Calculated properties

rhombohedral LiOsSb₂O₆ (space group R3, no. 146) / SevenNet-0 (machine-learned potential) / cell volume (hexagonal axes): 401.2 Å³ / number of formula units Z: 3
rhombohedral Zn₅Se₂Te₃ (space group R3m, no. 160) / Stillinger-Weber (force field) / volume of the conventional unit cell (hexagonal axes): 784.2 Å³ / number of formula units Z: 3
tetragonal La₂Mn₃ZnGe₄ (space group P4₂/mcm, no. 132) / r²SCAN / volume of the conventional unit cell: 393.8 Å³ / number of atoms in the cell: 20 / volume per atom: 19.69 Å³
rhombohedral Ga₂Al₃As₅ (space group R3m, no. 160) / GGA-PBEsol / volume of the conventional unit cell (hexagonal axes): 683.2 Å³ / number of atoms in the cell: 30
Sc4RhCo2Hg (space group R-3m) / GGA-PBEsol / unit cell volume (hexagonal axes, 24 atoms): 399.3 Å³ / volume per atom: 16.64 Å³
Ta2C (space group Pnma) / PET-OMat-S (machine-learned potential) / unit cell volume (12 atoms): 167.3 Å³
orthorhombic Y₄SbS₂ (space group Cmcm, no. 63) / r²SCAN / unit cell volume: 694.4 Å³ / number of atoms in the cell: 28 / volume per atom: 24.80 Å³
monoclinic AgHgI₃ (space group C2/m, no. 12) / r2SCAN+rVV10 / volume of the conventional unit cell (20 atoms): 735.0 Å³ / volume per atom: 36.75 Å³
cubic NbMg (space group Pm-3m, no. 221) / MACE-MPA-0 (machine-learned potential) / cell volume: 37.40 Å³ / number of atoms in the cell: 2 / volume per atom: 18.70 Å³
monoclinic SrH₂PbO₂BrCl (space group Cm, no. 8) / rMS-RPBEl / cell volume V: 331.4 Å³ / number of formula units Z: 2 / volume per atom: 20.72 Å³
hexagonal ThAl₂C (space group P6₃/mmc, no. 194) / GGA-PBE / unit cell volume (8 atoms): 154.2 Å³ / volume per atom: 19.28 Å³
tetragonal W₂RuCu (space group P4/mmm, no. 123) / DFT-LDA / unit cell volume (4 atoms): 55.00 Å³ / volume per atom: 13.75 Å³
cubic ZrPdCuTl (space group F-43m, no. 216) / r²SCAN / volume of the conventional unit cell: 279.9 Å³ / number of formula units Z: 4 / volume per atom: 17.50 Å³
rhombohedral BaTiNi₂Sb₂ (space group R3m, no. 160) / GGA-PBEsol / unit cell volume (hexagonal axes): 394.7 Å³ / number of formula units Z: 3 / volume per atom: 21.93 Å³
cubic Ca₇YF₁₆ (space group Fm-3m, no. 225) / PBE0 / volume of the conventional unit cell (Z = 4): 1318 Å³
orthorhombic Zr₂WRu₃Si₃ (space group Amm2, no. 38) / r²SCAN / volume of the unit cell (Z = 2): 273.3 Å³